First-principles data

crystal; space group; theory; result
ThB2O5; C2/c; DFT-r2SCAN; "hydrostatic pressure coefficient of the energy gap 33.9 meV/GPa; theoretical V(dE_g/dV) -2.16 eV; theoretical direct band gap deformation potential ∂E_g,dir/∂ln V -2.43 eV; bulk modulus of elasticity 63.9 GPa"
BaLu2Si3O10; P21/m, No. 11; DFT-r2SCAN; "hydrostatic pressure coefficient of the energy gap 49.0 meV/GPa; theoretical V(dE_g/dV) -5.24 eV; theoretical direct band gap deformation potential ∂E_g,dir/∂ln V -5.24 eV; bulk modulus of elasticity 107 GPa"
CaAg2HfF8; Pmmm, No. 47; DFT-r2SCAN; "hydrostatic pressure coefficient of the energy gap -4.0 meV/GPa; theoretical V(dE_g/dV) 0.31 eV; theoretical direct band gap deformation potential ∂E_g,dir/∂ln V 0.35 eV; bulk modulus of elasticity 78.1 GPa"
C7H5CuN4S; P21/c, No. 14; r2SCAN+rVV10; "hydrostatic pressure coefficient of the energy gap -29.5 meV/GPa; theoretical V(dE_g/dV) 0.48 eV; theoretical direct band gap deformation potential ∂E_g,dir/∂ln V 0.45 eV; bulk modulus of elasticity 16.2 GPa"
S2Cl2; Fdd2, No. 43; r2SCAN+rVV10; "hydrostatic pressure coefficient of the energy gap -151 meV/GPa; theoretical V(dE_g/dV) 1.49 eV; theoretical direct band gap deformation potential ∂E_g,dir/∂ln V 1.37 eV; bulk modulus of elasticity 9.8 GPa"
Cs4CdNi3F12; R-3m, No. 166; r2SCAN+U; "hydrostatic pressure coefficient of the energy gap 39.2 meV/GPa; theoretical V(dE_g/dV) -2.11 eV; theoretical direct band gap deformation potential ∂E_g,dir/∂ln V -2.27 eV; logarithmic volume derivative of the magnetic moment -0.01; bulk modulus of elasticity 53.8 GPa"
SrZnCr2O8; R-3, No. 148; DFT-r2SCAN; "hydrostatic pressure coefficient of the energy gap -5.3 meV/GPa; theoretical V(dE_g/dV) 0.33 eV; theoretical direct band gap deformation potential ∂E_g,dir/∂ln V 0.45 eV; bulk modulus of elasticity 61.3 GPa"